| compound | symmetry | functional | result |
|---|---|---|---|
| Yb2CuGe4O12 | P-1 | r²SCAN | energy above hull 46 meV/atom; cohesive energy 5.19 eV/atom; density 6.04 g/cm³; formation energy with spin-orbit coupling -2.167 eV/atom |
| (100)-oriented ScNb2Al3 surface | Cmmm | r²SCAN | surface energy 1.6 J/m2 |
| CaMg2Cl6·12H2O | R-3 | r²SCAN+rVV10 | theoretical band gap 5.9 eV |
| Li2NiSnO4 | I-4m2 | r²SCAN+U | electron density of states mass 0.43 m_e; effective density of conduction states at 300 K 7.1e+18 per cm³; distance to the next conduction band of its spin 1.53 eV; hole mass 1.5 m_e; hole density of states mass 3.5 m_e; effective density of valence states at 300 K 1.6e+20 per cm³ |